Computed values

[r2SCAN] GaIr2Zn (No. 123): distance to the convex hull = 13 meV atom⁻¹, cohesive energy Ec = 5.03 eV/atom, density of states at the Fermi level = 0.22 per eV per atom, bare linear specific-heat coefficient γb = 2.08 mJ/(mol K²), ρ_calc = 15.83 g/cm^3, spin-orbit-corrected formation energy per atom = -0.365 eV/atom
[r2SCAN] NSc6Sn2 (No. 225): distance to the convex hull = 35 meV atom⁻¹, cohesive energy Ec = 4.85 eV/atom, density of states at the Fermi level = 0.61 per eV per atom, bare linear specific-heat coefficient γb = 12.96 mJ/(mol K²), ρ_calc = 4.78 g/cm^3
[r2SCAN] Sc5Ti (No. 65): distance to the convex hull = 108 meV atom⁻¹, cohesive energy Ec = 4.03 eV/atom, density of states at the Fermi level = 0.89 per eV per atom, bare linear specific-heat coefficient γb = 12.60 mJ/(mol K²), ρ_calc = 3.16 g/cm^3
[r2SCAN] La5Rh4Si10 (No. 127): distance to the convex hull = 160 meV atom⁻¹, cohesive energy Ec = 5.43 eV/atom, density of states at the Fermi level = 0.48 per eV per atom, bare linear specific-heat coefficient γb = 21.3 mJ/(mol K²), ρ_calc = 6.18 g/cm^3
[r2SCAN+rVV10] AsCuO3 (No. 51): distance to the convex hull = 122 meV atom⁻¹, cohesive energy Ec = 4.16 eV/atom, density of states at the Fermi level = 0.06 per eV per atom, bare linear specific-heat coefficient γb = 0.70 mJ/(mol K²), ρ_calc = 5.05 g/cm^3
[r2SCAN] Ag5CaLa4 (No. 123): distance to the convex hull = 18 meV atom⁻¹, cohesive energy Ec = 3.48 eV/atom, density of states at the Fermi level = 0.76 per eV per atom, bare linear specific-heat coefficient γb = 17.9 mJ/(mol K²), ρ_calc = 6.90 g/cm^3
[r2SCAN+U+rVV10] Ag2MnBr5 (Cm): distance to the convex hull = 74 meV atom⁻¹, density of states at the Fermi level = 0.45 per eV per atom, bare linear specific-heat coefficient γb = 8.48 mJ/(mol K²), ρ_calc = 4.98 g/cm^3
[r2SCAN] Au5Zn2In (Cmmm): distance to the convex hull = 34 meV atom⁻¹, cohesive energy Ec = 2.98 eV/atom, density of states at the Fermi level = 0.22 per eV per atom, bare linear specific-heat coefficient γb = 4.24 mJ/(mol K²), ρ_calc = 14.84 g/cm^3, spin-orbit-corrected formation energy per atom = -0.174 eV/atom
[r2SCAN] MgRhSi (P4/nmm): distance to the convex hull = 79 meV atom⁻¹, cohesive energy Ec = 4.61 eV/atom, density of states at the Fermi level = 0.41 per eV per atom, bare linear specific-heat coefficient γb = 2.88 mJ/(mol K²), ρ_calc = 5.28 g/cm^3
[r2SCAN] AlCaPt (No. 57): distance to the convex hull = 10 meV atom⁻¹, cohesive energy Ec = 4.81 eV/atom, density of states at the Fermi level = 0.39 per eV per atom, bare linear specific-heat coefficient γb = 2.73 mJ/(mol K²), ρ_calc = 6.98 g/cm^3, spin-orbit-corrected formation energy per atom = -1.004 eV/atom
[r2SCAN] C3Ge3V4Zr2 (No. 15): distance to the convex hull = 46 meV atom⁻¹, cohesive energy Ec = 6.02 eV/atom, density of states at the Fermi level = 0.61 per eV per atom, bare linear specific-heat coefficient γb = 17.3 mJ/(mol K²), ρ_calc = 6.74 g/cm^3
[r2SCAN] Au4Ge2Zr3 (No. 189): distance to the convex hull = 44 meV atom⁻¹, cohesive energy Ec = 4.89 eV/atom, density of states at the Fermi level = 0.41 per eV per atom, bare linear specific-heat coefficient γb = 8.73 mJ/(mol K²), ρ_calc = 11.98 g/cm^3, spin-orbit-corrected formation energy per atom = -0.640 eV/atom